First-principles data

| Formula | Space group | Theory | Remark | Result |
|---|---|---|---|---|
| In3CrO6 | P2_1/c | r2SCAN+U | - | site-averaged Cr spin moment (incl. induced contributions) 3 Bohr magnetons |
| Ag2VF6 | P42/mnm | r2SCAN+U | - | site-averaged V spin moment (incl. induced contributions) 1 Bohr magnetons |
| TiFeAl | Cmcm | r²SCAN | - | site-averaged Fe spin moment (incl. induced contributions) 1.34 Bohr magnetons |
| Sc2CrRu3 | P6_3/mmc | r²SCAN | With all its spins parallel, the crystal lies 114 meV per spin above this order in r2SCAN, which is far more than in the model. So its spins don't follow the model, and none of these values can be relied on | site-averaged Cr spin moment (incl. induced contributions) 6.35 Bohr magnetons |
| Ti2VZn | P4/mmm | r²SCAN | - | site-averaged V spin moment (incl. induced contributions) 2.44 Bohr magnetons |
| AgNiIrF6 | P-31c | r2SCAN+U | - | site-averaged Ni spin moment (incl. induced contributions) 2 Bohr magnetons |
| Li3Ni3IO8 | R-3m | r2SCAN+U | - | site-averaged Ni spin moment (incl. induced contributions) 2 Bohr magnetons |
| (NH4)2Co(SO4)2·6H2O | P21/c | r2SCAN+U+rVV10 | - | site-averaged Co spin moment (incl. induced contributions) 3 Bohr magnetons |
| VRh4Zn3 | Pmmm | r²SCAN | - | site-averaged V spin moment (incl. induced contributions) 0.36 Bohr magnetons |
| Sr4TiOsO8 | Cmmm | r²SCAN | - | site-averaged Os spin moment (incl. induced contributions) 1.98 Bohr magnetons |
| ilmenite-type MnSnO3 | R-3 | r2SCAN+U | - | site-averaged Mn spin moment (incl. induced contributions) 5 Bohr magnetons |
| MnP2S6 | C2 | r2SCAN+rVV10 | - | site-averaged Mn spin moment (incl. induced contributions) 3 Bohr magnetons |